r2SCAN gives monoclinic PdFe2Sc8 in C2/m an average partial charge on scandium by Bader partitioning of 1.13 e, an average partial charge on iron by Bader partitioning of -3.07 e and an average partial charge on palladium by Bader partitioning of -2.92 e.
r²SCAN+rVV10 predicts that KYb(C2O4)2·4H2O in C2/c has an average partial charge on potassium by Bader partitioning of 0.89 e, an average partial charge on ytterbium by Bader partitioning of 2.26 e, an average partial charge on hydrogen by Bader partitioning of 0.62 e, an average partial charge on carbon by Bader partitioning of 1.75 e and an average partial charge on oxygen by Bader partitioning of -1.26 e.